DFT results

When a (112̄0)-oriented trigonal GaIn₃PAs₃ surface (P3m1) (6.3 Å thick) is calculated with HISS (remark: doubtful: it includes the strain energy of another functional's geometry), the surface energy σ is 0.62 J m⁻². We ran DFT-r2SCAN on CsZnBiF6 (P312) (-1.5% biaxial strain in the (10-10) plane, other dimensions held) and found that its average nearest-neighbor distance is 2.165 Å, its minimum first-shell distance around Zn is 2.034 Å and its maximum distance from Zn to its first-shell neighbors is 2.039 Å. We ran DFT-r2SCAN on La2CdO2S2 (P42/nmc) and found that its EFG Vzz (La) is 8.64 ×10²¹ V/m², its EFG asymmetry parameter η at the La site is 0.07, its La NQCC (absolute value) is 43.0 MHz, its highest nuclear quadrupole resonance frequency of lanthanum is 9.22 MHz, its EFG Vzz (Cd) is -2.47 ×10²¹ V/m² and its EFG asymmetry parameter η at the Cd site is 0.00. When a (110)-oriented cubic InMgLi₂ surface (Fm3̄m) (11.7 Å thick) is calculated with DFT-r2SCAN, the workfunction is 3.79 eV.